Calculated properties

formula & symmetry & functional & remark & total magnetic moment per formula unit [μB] \\
\hline
Sr$_2$CuO$_2$Br$_2$ & I4/mmm & BLYP & it relaxed far from the starting structure & 0.00 \\
cubic dicalcium silicide & - & DFT (r2SCAN) & - & 0.00 \\
Li$_2$La$_2$Cr$_3$O$_{10}$ & Immm & PBE+U & another spin order may be lower & 6.00 \\
BiMoN$_3$ & R3c & DFT (r2SCAN) & - & 0.00 \\
Nb$_{19}$Ge$_5$ & P2/m & DFT (r2SCAN) & - & 0.00 \\
Na$_3$In$_2$Sn$_2$Bi & Cmcm & DFT (LDA) & - & 0.00 \\
Ge$_2$Te & P$\bar{3}$m1 & r2SCAN+rVV10 & - & 0.00 \\
Cu$_{16}$In$_7$HfO$_{32}$ & C2 & r2SCAN+U & the magnetic order is undecided & 9.00 \\